Simulation summary

According to rVV10, C4N5S3 (P-1, triclinic) has a unit cell volume of 325.2 Å³ and a number of atoms in the cell of 24.
At the GFN1-xTB (tight binding) level, Ga4In2P3As3 (Cm, monoclinic) shows a unit cell volume of 570.3 Å³ and a number of formula units Z of 2.
At the DFT (PBEsol) level, ZrSc2Ba3O9 (P-3m1, trigonal) shows a unit-cell volume of 216.0 Å³, a number of formula units Z of 1 and a volume per atom of 14.40 Å³.
At the r2SCAN meta-GGA level, PdV (P4/nmm, tetragonal) shows a cell volume V (Z = 2) of 56.56 Å³ and a volume per atom of 14.14 Å³.
At the DFT (PBEsol) level, Lu4SO7 (Cm) shows a volume of the unit cell (Z = 2) of 314.6 Å³ and a volume per atom of 13.11 Å³.
According to r2SCAN+rVV10, Zn4Te3Se (P-43m) has a conventional cell volume of 213.2 Å³, a number of atoms in the cell of 8 and a volume per atom of 26.65 Å³.
According to r2SCAN meta-GGA, NaDyPb6 (P4/mmm) has a unit cell volume of 230.9 Å³ and a number of formula units Z of 1.
According to HSE06 hybrid DFT, MnGa4 (Im-3m) has a unit cell volume (Z = 2) of 181.2 Å³ and a volume per atom of 18.12 Å³.